According to r2SCAN+U, CeCoF6 in R-3m has a VB1–VB2 splitting in the spin channel of the VBM of 0.00 eV.
According to r2SCAN, cadmium phosphite in R-3 (remark: without LO-TO splitting) has a highest-frequency Γ mode without LO–TO splitting of 2484 1/cm.
According to r2SCAN+U, CuNi2Mn3(PO4)6 in P1 has a density ρ of 3.68 g cm⁻³.
At the LDA level, silicon in Pm-3n (remark: doubtful: the k-mesh, or the interpolation on it, may be too coarse) shows an electronic DOS in a window of about ±0.2 eV centered on the Fermi energy of 0.468 states/eV per atom.
At the revTPSS level, ordered In1.5Ga1.5Se4 in R-3m shows an electronic DOS in a window of about ±0.4 eV centered on the Fermi energy of 0.270 states/eV per atom.
According to r2SCAN, ZrFe4Sn in F-43m has a magnetic moment of 1.61 μB per atom.
At the r2SCAN level, Eu2Si5N8 in Pmn21 shows a hole effective mass along the a axis of 20 m0.
At the r2SCAN level, YScO2(O2) in Cm shows a mean Y on-site force constant of 284 N/m, a mean Sc on-site force constant of 219 N/m and a mean O on-site force constant of 207 N/m.
According to TASK, Ge2SSe in R-3m (remark: doubtful: the gap is so narrow that the bands may be inverted) has a directionally averaged hole effective mass (harmonic mean) of 0.025 m0.
According to r2SCAN+U, CrTiO3 in P1 has a ΘCW of -49 K.
According to r2SCAN, Y4CuSeS2 in P2/m has a single-crystal elastic constant C11 of 133 GPa, a single-crystal elastic constant C12 of 44.4 GPa, a single-crystal elastic constant C13 of 61.9 GPa, a single-crystal elastic constant C22 of 142 GPa, a single-crystal elastic constant C23 of 64.8 GPa and a single-crystal elastic constant C33 of 115 GPa.
At the HSE06 with spin–orbit coupling level, holes in RbAuBr3 in C2/m shows a highest power factor normalised by the relaxation time at 300 K of 14 ×10¹⁰ W/(m K² s), a highest power factor normalised by the relaxation time at 600 K of 37 ×10¹⁰ W/(m K² s) and a highest power factor normalised by the relaxation time at 900 K of 54 ×10¹⁰ W/(m K² s).
According to SevenNet-l3i5 (machine-learned potential), neutral V_K in KCu2BiCl6 in R-3 (40-atom cell, chemical potentials of the pure elements) has an E_f of 3.14 eV.
At the r2SCAN+U level, Sr2Cr2O7 in C2/m shows an avg. Bader vol. (Sr) of 18.1 Å^3, an avg. Bader vol. (Cr) of 7.8 Å^3 and an avg. Bader vol. (O) of 18.0 Å^3.
At the r2SCAN level, lanthanum calcium borate in C2 shows a cV(298 K) of 0.585 J/(g K).
At the HSE06 level, V_P in gallium phosphide (remark: further charges may be stable) shows a zero-phonon line (ZPL) for hole capture at q = 0 of 1.35 eV, a lattice reorganization energy λ (h⁺ capture, initial q = 0) of 0.43 eV, an avg. phonon energy (h⁺ capture at q = 0) of 20 meV, a lower limit of the Huang-Rhys parameter for hole capture at q = 0 of 21.8, a classical hole capture barrier from the configuration coordinate diagram (initial charge 0) of 0.48 eV and a photoluminescence peak energy for radiative recombination of a valence-band hole with the defect in charge state 0 of 0.91 eV.
According to r2SCAN, Ba4AgSn in C2/c has a magnetic moment of 0.04 μB per atom.
According to r2SCAN, YSc3Pt2 in Pmc21 has a single-crystal elastic constant C11 of 137 GPa, a single-crystal elastic constant C12 of 87.0 GPa, a single-crystal elastic constant C13 of 65.4 GPa, a single-crystal elastic constant C22 of 135 GPa, a single-crystal elastic constant C23 of 72.1 GPa and a single-crystal elastic constant C33 of 125 GPa.
At the HSE06 level, TiPtCu2 in P21/m shows a heat of formation of -0.49 eV atom⁻¹.
According to optB88-vdW, Se_As (site 2 of 3) in InAl5N3As3 in Cm (on 1 of 9 sublattice sites) (remark: doubtful: it includes the strain energy of another functional's geometry) has an energy of substitution of -0.59 eV.
At the r2SCAN level, Pd7Ag in Fm-3m shows a plasma energy of 6.17 eV, an RMS Fermi velocity of 4.39 ×10⁵ m/s, a resistivity–mean free path product (ρλ) of 7.11 ×10⁻¹⁶ Ω m² and a transport spin polarization of -3 %.
At the CCSD(T) embedded in RPA+ level, O vacancy migration in polar orthorhombic hafnium oxide (+2 charge state) (remark: not checked against measurements) shows a barrier height for a single migration step of 2.54 Å (second-shortest distance) of 0.54 eV.
At the r2SCAN+U+rVV10 shifted to the HSE06 gap level, Mn(PF6)2 in P-1 shows a direct optical absorption onset E_onset at 1 μm⁻¹ of 7.42 eV, a calculated absorption onset energy minus bandgap of 0.06 eV, a direct optical absorption onset E_onset at 10 μm⁻¹ of 9.77 eV, an absorption coefficient at 589 nm from direct transitions of 0.00 per μm and an ideal solar conversion efficiency of a 0.5 micron thick PV cell without phonon-assisted absorption of 0.0 %.
At the r2SCAN+rVV10 level, Y3Ge5(010) (Fdd2)/TiO2(100) (P42/mnm) shows a shortest interatomic distance across the interface of 2.16 angstrom and an interfacial dipole of -1.86 eV.